[r²SCAN+rVV10] HfS2(0001) with an AlSb(110) overlayer: ideal work of separation = 0.20 J m-2, minimum distance across the interface d_min = 3.46 Å, interface dipole potential step ΔV = -0.24 eV
[r²SCAN+rVV10] Ag2BaSnS4(010) with a RuB2(100) overlayer (remark: this method failed a lab check: work of separation): ideal work of separation = 1.42 J m-2